crystal & space group & case & theory & remark & surface area fraction of the dominant form on the equilibrium crystal shape [%] \\
\hline
WTiSiO7 & P2_1 & - & r²SCAN & - & 82 \\
BiLa3Te2 & Cmmm & - & r2SCAN+rVV10 & 100% if the elements aren't told apart & 34 \\
Mo4Ti & I4/m & face: (3 1 2) & r²SCAN & 60% if the elements aren't told apart & 39 \\